Calculations on Co16FeMn [#12] with r2SCAN meta-GGA yield a mean distance from the Mn site to its 12 nearest neighbours of 2.547 Å.